DFT results

Formula; Symmetry; Method; Result
BaSrNBr; R-3m, no. 166; DFT-LDA; "volume of the unit cell (hexagonal axes) 602.7 Å³; number of atoms in the cell 24"
SrAu2 intermetallic; P6/mmm, no. 191; r2SCAN meta-GGA; "conventional cell volume 76.35 Å³; number of formula units Z 1; volume per atom 25.45 Å³"
In7Se2S7; P-3m1, no. 164; r2SCAN+rVV10; conventional cell volume (32 atoms) 822.4 Å³
VPtAl intermetallic; F-43m, no. 216; PET-MAD-S 1.6 (machine-learned potential); "unit-cell volume 202.5 Å³; number of formula units Z 4; volume per atom 16.88 Å³"
Zr2Ge (zirconium germanide); I4/mcm, no. 140; r2SCAN meta-GGA; volume of the unit cell (12 atoms) 240.4 Å³
Hf2NbMn3 intermetallic; R-3m, no. 166; optB86b-vdW; "volume of the conventional unit cell (hexagonal axes) 275.4 Å³; number of atoms in the cell 18"
Al4InAs2Sb3; Cm, no. 8; DFT (PBEsol); "volume of the unit cell 548.9 Å³; number of atoms in the cell 20"
CsSc3O5 (cesium scandium oxide); R32, no. 155; r2SCAN meta-GGA; "volume of the unit cell (hexagonal axes, Z = 6) 767.3 Å³; volume per atom 14.21 Å³"
Al3PSb2; Imm2; PET-OMAD-S (machine-learned potential); "unit cell volume 309.9 Å³; number of atoms in the cell 12"
ErMnCo intermetallic; Imma, no. 74; r2SCAN meta-GGA; "conventional cell volume 197.2 Å³; number of formula units Z 4"
FeCo2Pt4Ni; P2/m; PET-OMat-S (machine-learned potential); "unit cell volume 106.1 Å³; number of formula units Z 1; volume per atom 13.26 Å³"
InGaSc2N4; R3m; PET-MAD-S 1.6 (machine-learned potential); "unit cell volume (hexagonal axes) 335.1 Å³; number of formula units Z 3; volume per atom 13.96 Å³"
Y4PtAg3; Im-3m; DFT (PBEsol); "unit cell volume 355.5 Å³; number of formula units Z 2; volume per atom 22.22 Å³"
AgLaO2 (silver lanthanum oxide); R-3m, no. 166; PET-MAD-S 1.6 (machine-learned potential); cell volume V (hexagonal axes, 12 atoms) 231.4 Å³
LiBiC2O6; Pmc21, no. 26; r2SCAN meta-GGA; volume of the conventional unit cell (20 atoms) 242.0 Å³
RhCu3Ag intermetallic; Cm, no. 8; MACE-MPA-0 (machine-learned potential); cell volume (Z = 2) 137.2 Å³
Ti6NiPt; Pm-3; DFT (PBEsol); unit-cell volume (8 atoms) 119.8 Å³
ZrHfO4; P-4m2; PET-OMat-S (machine-learned potential); cell volume V (6 atoms) 68.40 Å³
ZrPdTe4; P-3m1; OFR2; "unit cell volume 164.7 Å³; number of formula units Z 1"
CsCl-type MgPd; -; r2SCAN meta-GGA; conventional cell volume (Z = 1) 31.60 Å³
orthorhombic SnSrO3; Pnma, no. 62; DFT (PBE); volume of the conventional unit cell (20 atoms) 274.7 Å³
Hf2Nb3C2N3; C2/m; DFT (PBEsol); unit cell volume (20 atoms) 223.2 Å³
MgPtZn; Imma; PET-MAD-S 1.6 (machine-learned potential); unit-cell volume (Z = 4) 192.7 Å³
K3Mn2Cl9; C2/c; r2SCAN+U+rVV10; cell volume (Z = 4) 1432 Å³
Fe6Ge2B; P-62m, no. 189; r2SCAN meta-GGA; conventional cell volume (Z = 1) 102.2 Å³
NiSiN2; P3m1, no. 156; DFT (PBEsol); volume of the unit cell (Z = 1) 38.91 Å³
BeCd3Te3Se; R3m; BEEF-vdW; "conventional cell volume (hexagonal axes) 754.9 Å³; number of atoms in the cell 24"
rock-salt SnSe; Fm-3m, no. 225; PET-OMat-S (machine-learned potential); "unit cell volume 222.2 Å³; number of atoms in the cell 8"
KTlSn2O3 (potassium thallium tin oxide); Cm, no. 8; r2SCAN meta-GGA; "cell volume V 306.6 Å³; number of atoms in the cell 14"
zircon-type VYO4; -; PET-OMat-S+D3(BJ) (machine-learned potential); "cell volume 324.0 Å³; number of atoms in the cell 24"
Ba4Lu6O13 (barium lutetium oxide); Iba2, no. 45; r2SCAN meta-GGA; "unit cell volume 1524 Å³; number of atoms in the cell 92"
MgHfSb (magnesium hafnium antimonide); P4/nmm, no. 129; DFT-LDA; conventional cell volume (6 atoms) 130.3 Å³